Formula & Functional & Remark & S$_{vib}$ at T = 300 K [k_B per atom] & Zero-point energy [meV per atom] \\
\hline
a-Si$_{0.46}$Ge$_{0.29}$Al$_{0.13}$B$_{0.12}$O$_{1.875}$ & r2SCAN+rVV10 & a learned potential made the glass & 1.90 & 97.9 \\
amorphous Fe64B29Sc7 & r2SCAN & a learned potential made the glass & 2.74 & 54.6 \\
a-In$_{0.69}$Sn$_{0.19}$W$_{0.07}$Mg$_{0.05}$O$_{1.675}$ & r2SCAN+rVV10 & a learned potential made the glass & 2.61 & 63.7 \\
a-Zn$_{0.58}$Sn$_{0.31}$Mg$_{0.11}$O$_{1.31}$ & r2SCAN+rVV10 & a learned potential made the glass & 2.59 & 62.9 \\
a-La$_{0.5}$Nb$_{0.37}$Ba$_{0.13}$O$_{1.805}$ & r2SCAN+rVV10 & a learned potential made the glass & 2.90 & 58.7 \\
Zr$_{0.67}$W$_{0.28}$Si$_{0.05}$ metallic glass & r2SCAN & a learned potential made the glass & 4.64 & 25.9 \\
a-PbO–Bi$_{2}$O$_{3}$–SiO$_{2}$ (27.4 mol% PbO, 3.9 mol% Bi$_{2}$O$_{3}$, 68.7 mol% SiO$_{2}$) & r2SCAN+rVV10 & a learned potential made the glass & 2.37 & 87.4 \\
a-Sb$_{0.24}$Te$_{0.26}$Se$_{0.22}$S$_{0.28}$ & r2SCAN+rVV10 & a learned potential made the glass & 5.20 & 24.9 \\